DFT results

TiFePb2O6 (Fm-3m) by r²SCAN (remark: another spin order may be lower) → magnetic moment 4.00 μB/formula unit
hafnium titanium carbide (Hf2TiC3) (No. 164) by r²SCAN → magnetic moment 0.00 μB/formula unit
CrTa2O5N (Pmn21) by r²SCAN+U → magnetic moment 0.00 μB/formula unit
lithium strontium iron nitride (LiSr2Fe2N3) (No. 15) by r²SCAN → magnetic moment 0.00 μB/formula unit
barium ruthenium phosphide (BaRuP) (No. 198) by r²SCAN+rVV10 → magnetic moment 0.00 μB/formula unit
Pr4Mg5Ge6 (Cmc21) by r²SCAN (remark: 4f moments left out) → magnetic moment 0.00 μB/formula unit
GaAs (gallium arsenide) by r²SCAN+rVV10 → magnetic moment 0.00 μB/formula unit
Co2GeAs (No. 187) by r²SCAN (remark: the magnetic order is undecided) → magnetic moment 0.00 μB/formula unit
calcium lutetium oxide (CaLu2O4) (No. 227) by r²SCAN → magnetic moment 0.00 μB/formula unit
rubidium magnesium oxide (Rb2Mg6O7) (No. 136) by HSE → magnetic moment 0.00 μB/formula unit
SrGd11Cu3ZrO24 (No. 1) by HSE (remark: the magnetic order is undecided) → magnetic moment 7.00 μB/formula unit
scandium nickel iridium boride (Sc2NiIr5B2) (No. 127) by r²SCAN → magnetic moment 0.00 μB/formula unit
rubidium mercury fluoride (Rb2HgF4) (No. 139) by r²SCAN+rVV10 → magnetic moment 0.00 μB/formula unit
copper tin antimonide (Cu4Sn3Sb) (No. 194) by r²SCAN+rVV10 → magnetic moment 0.00 μB/formula unit
Y-Ru-Zn compound YRuZn (No. 74) by r²SCAN → magnetic moment 0.5 μB/formula unit
rubidium gadolinium fluoride (RbGdF4) (No. 123) by r²SCAN → magnetic moment 7.00 μB/formula unit
Co-Rh compound Co2Rh (No. 164) by LDA (VWN) → magnetic moment 3.80 μB/formula unit
Ba2ZnO3 (Immm) by r²SCAN → magnetic moment 0.00 μB/formula unit
Sr-Co compound Sr5Co (No. 62) by r²SCAN → magnetic moment 0.00 μB/formula unit
radium yttrium iridium oxide (Ra2YIrO6) (No. 225) by r²SCAN → magnetic moment 2.0 μB/formula unit
scandium zirconium iron antimonide (Sc3Zr3FeSb2) (No. 189) by r²SCAN → magnetic moment 1.29 μB/formula unit
thallium titanium fluoride (Tl3TiF6) (No. 71) by r²SCAN+U → magnetic moment 1.0 μB/formula unit
holmium copper germanide (HoCu2Ge2) (No. 139) by r²SCAN (remark: 4f moments left out) → magnetic moment 0.00 μB/formula unit
lanthanum scandium silicide (LaScSi) (No. 139) by r²SCAN+rVV10 → magnetic moment 1.00 μB/formula unit
Fe5In (Cmmm) by mBEEF (remark: another spin order may be lower) → magnetic moment 13.48 μB/formula unit
vanadium chromium germanide (VCrGe) (No. 62) by r²SCAN → magnetic moment 1.03 μB/formula unit
NbVO2Cl4 (No. 1) by r²SCAN → magnetic moment 0.00 μB/formula unit
W-Pt-Co compound WPt2Co (No. 63) by v2-sregTM (remark: another spin order may be lower) → magnetic moment 0.67 μB/formula unit
K4Li2BiSb (Amm2) by HSE06+D3 → magnetic moment 0.00 μB/formula unit
TiCo7 (Fm-3m) by r²SCAN+rVV10 (remark: doubtful) → magnetic moment 10.49 μB/formula unit
Sr12Pb4Po3Te13 (R3m) by r²SCAN+rVV10 → magnetic moment 0.00 μB/formula unit
zinc iron ruthenium oxide (ZnFe2RuO6) (No. 146) by r²SCAN (remark: the magnetic order is undecided) → magnetic moment 2.0 μB/formula unit